| Formula | Space group | Case | Theory | Result |
|---|---|---|---|---|
| O6PbRuTe | P312 | at p = 5 GPa | DFT-r2SCAN | wavenumber of the lowest-lying optical phonon at the Brillouin zone centre (negative if imaginary) 90.09 cm^-1 |
| Cd2GeP4Sn | I-4 | - | DFT-r2SCAN | formation energy per atom -0.17 eV atom⁻¹ |
| InPt2U2 | P42/mnm | (100) surface, film 14.8 angstroms in thickness | DFT-r2SCAN | density of states N(E) averaged over approximately EF ± 0.2 eV 1.052 states/eV per atom; spin polarization near the Fermi level 32.26 %; maximum atom-resolved spin moment 2.533 μ_B |
| Rb2RuCl5Br | I4mm | (100) surface, 14.1 Å film | DFT-r2SCAN | maximum atom-resolved spin moment 1.464 μ_B |